Calculated properties

tetragonal ordered Sn0.5Si2.5N4 [I-4] by GFN1-xTB (tight binding) => volume of the conventional unit cell (28 atoms) 305.6 Å³
cubic titanium carbide by PBEsol => volume of the conventional unit cell (8 atoms) 79.10 Å³, volume per atom 9.888 Å³
tetragonal CaMgSi2Al [I-4m2] by PBEsol (remark: doubtful: two programs disagree under PBEsol) => volume of the conventional unit cell (10 atoms) 196.0 Å³, volume per atom 19.60 Å³
orthorhombic IrPb [Cmcm] by PBEsol => volume of the conventional unit cell (8 atoms) 165.9 Å³